First-principles data

formula  space group  functional  remark  result
AgCuPt2Mn4  C222  HSE06  not the ground state  unit cell volume (Z = 2) 250.7 Å³
PbCa  P4/mmm  LDA  -  unit-cell volume 54.32 Å³; number of atoms in the cell 2
Al6AgLa11B60  P4/mmm  r2SCAN  -  unit cell volume 876.7 Å³; number of atoms in the cell 78
Cd3HgS3Te  R3m  PET-OMat-S (machine-learned potential)  -  conventional cell volume (hexagonal axes) 687.1 Å³; number of formula units Z 3
ZrBaN2  P4/nmm  HSE06  -  cell volume V 144.8 Å³; number of formula units Z 2
GeSi19C20  Pm  r2SCAN+rVV10  -  cell volume 415.2 Å³; number of formula units Z 1
CoO  I-4m2  rigid-ion Morse (force field)  doubtful  cell volume V (Z = 2) 48.05 Å³
MnTa5  Cmmm  PBEsol  -  volume of the unit cell (12 atoms) 197.6 Å³
cubic barium zirconium oxide  Pm-3m  SevenNet-0 (machine-learned potential)  -  conventional cell volume (5 atoms) 77.02 Å³
C15 Ir2Sr  -  PET-OMAD-S (machine-learned potential)  -  conventional cell volume 445.6 Å³; number of formula units Z 8
K3TeF  Pm-3m  HSE06  -  volume of the conventional unit cell 148.0 Å³; number of atoms in the cell 5
Y2C electride  R-3m  PBE0  -  volume of the unit cell (hexagonal axes) 207.3 Å³; number of atoms in the cell 9
NiFe2Ru  P4/mmm  PBE  doubtful  unit cell volume 49.31 Å³; number of formula units Z 1; volume per atom 12.33 Å³
phosphorus(V) sulfide  C2  r2SCAN+rVV10  -  unit cell volume 324.0 Å³; number of atoms in the cell 14
α-niobium hemicarbide  Pnma  PET-OMat (a learned potential that was trained on PBE), at its own relaxed structure and not DFT's  -  cell volume V 171.2 Å³; number of atoms in the cell 12
NbIn2  P4/mmm  PET-MAD-S 1.6 (machine-learned potential)  -  cell volume 65.45 Å³; number of atoms in the cell 3; volume per atom 21.82 Å³